When P6/mmm TaB2(0001) on top of R-3m Ba3P2O8(0001) is calculated with r2SCAN+rVV10, the shortest distance across is 3.44 Å and the interface dipole is 1.81 eV. We ran r2SCAN+rVV10 on P4/nmm LaCuOS(001) on top of Fmmm Rb2P3(011) and found that its shortest distance across is 2.21 Å. When Fm-3m LaSb(100) on top of P4_12_12 TeO2(101) is calculated with r2SCAN+rVV10, the shortest distance across is 2.42 Å and the interface dipole is -0.09 eV. We ran r2SCAN+rVV10 on P6_3/mmc NiSb(10-10) on top of Fd-3m C(110), lattice match 4 and found that its shortest distance across is 2.15 Å. When I4/mmm Sr4P2O(001) on top of P3_121 GeO2(10-11) is calculated with r2SCAN+rVV10, the shortest distance across is 2.27 Å. We ran r2SCAN+rVV10 on Pm-3m MgPd(100) on top of I4/mmm Sr3Ti2O7(001) and found that its shortest distance across is 2.27 Å and its interface dipole is 2.35 eV. We ran r2SCAN+rVV10 on Im-3m Na(110) on top of P2/c GdTaO4(001) and found that its shortest distance across is 2.24 Å and its interface dipole is -0.339 eV. We ran r2SCAN+rVV10 on P63/mmc CrSb(10-11) on Pm-3m RbMnF3(100) and found that its shortest distance across is 2.00 Å and its interface dipole is -0.28 eV. We ran r2SCAN+rVV10 on I4mm Pb2ZrTiO6(100) [perovskite (110)] on I-42d ZnCN2(100) and found that its shortest distance across is 1.92 Å. When Fm-3m HfN(100) on top of F-43m Li2AgSb(110) is calculated with r2SCAN+rVV10, the shortest distance across is 2.23 Å and the interface dipole is -1.93 eV. When Fd-3m HfMo2(110) on top of R-3c LaAlO3(11-20) is calculated with r2SCAN+rVV10, the shortest distance across is 1.99 Å and the interface dipole is 0.592 eV. When Fm-3m Ag(100) on top of Fm-3m ScN(100) is calculated with r2SCAN+rVV10, the shortest distance across is 2.47 Å and the interface dipole is 1.09 eV. We ran r2SCAN+rVV10 on P6_3/mmc La(0001) on top of R3c LiNbO3(11-20) and found that its shortest distance across is 2.29 Å and its interface dipole is -1.21 eV. When I4/mmm SrGa4(112) on top of Fm-3m PbS(100) is calculated with r2SCAN+rVV10, the shortest distance across is 2.52 Å. We ran r2SCAN+rVV10 on Pnnm Pd2B(101) on top of R-3m Bi2Te3(0001) and found that its shortest distance across is 2.60 Å and its interface dipole is 0.662 eV. When Fm-3m VN(100) on top of Pa-3 MgSe2(100) is calculated with r2SCAN+rVV10, the shortest distance across is 2.60 Å and the interface dipole is -0.31 eV. When Fm-3m Co2FeAl(110) on top of R3c BiFeO3(11-20) is calculated with r2SCAN+rVV10, the shortest distance across is 1.86 Å and the interface dipole is 0.75 eV. When P63/mmc C(0001) on I4/mcm CsN3(100) is calculated with r2SCAN+rVV10, the shortest distance across is 3.04 Å and the interface dipole is -0.233 eV. When Pnma SrRuO3(100) on P213 ZrOS(110) is calculated with r2SCAN+rVV10, the shortest distance across is 2.16 Å and the interface dipole is -0.911 eV. We ran r2SCAN+rVV10 on Fd-3m ZrMo2(110) on top of Fm-3m Cs2SnCl6(110) and found that its shortest distance across is 2.44 Å and its interface dipole is -0.40 eV. We ran r2SCAN+rVV10 on Pm-3m ScPt3(100) on top of I4mm Pb2ZrTiO6(110) [perovskite (100)] and found that its shortest distance across is 2.00 Å and its interface dipole is 1.52 eV. When P3_221 SiO2(10-10) on top of I4_1/amd SrCu2O2(100) is calculated with r2SCAN+rVV10, the shortest distance across is 1.65 Å. When I4_1md NbP(001) on top of P3_121 Te(10-10) is calculated with r2SCAN+rVV10, the shortest distance across is 2.78 Å. When P4_12_12 SiO2(001) on top of P6_3mc AlN(10-10) is calculated with r2SCAN+rVV10, the shortest distance across is 1.78 Å. When P6_3/mmc Hf(10-10) on top of P4_2/mmc PtS(110) is calculated with r2SCAN+rVV10, the shortest distance across is 2.54 Å and the interface dipole is -1.34 eV. When I4/mmm TaNi2(110) on P-3m1 ZrSe2(0001) is calculated with r2SCAN+rVV10, the shortest distance across is 2.51 Å and the interface dipole is -0.337 eV. We ran r2SCAN+rVV10 on Fm-3m Ca(111) on top of I-42d MgSiAs2(110) and found that its shortest distance across is 2.87 Å and its interface dipole is -0.63 eV. When Pm-3m ScRh3(100) on top of P2_1/c NdS2(100) is calculated with r2SCAN+rVV10, the shortest distance across is 2.38 Å and the interface dipole is 0.192 eV. When P4_12_12 Ti5Si4(100) on top of P4_2/mnm MgF2(110) is calculated with r2SCAN+rVV10, the shortest distance across is 2.06 Å and the interface dipole is 0.356 eV. We ran r2SCAN+rVV10 on P6_3/mmc C(0001) on top of Fm-3m PbS(100) and found that its shortest distance across is 3.53 Å and its interface dipole is -0.04 eV. When Pm-3m LiTl(111) on top of I4mm Pb2ZrTiO6(110) [perovskite (100)] is calculated with r2SCAN+rVV10, the shortest distance across is 1.97 Å. When R-3m PtCoO2(01-12) on top of Pnma MoO3(100) is calculated with r2SCAN+rVV10, the shortest distance across is 1.87 Å and the interface dipole is -1.64 eV.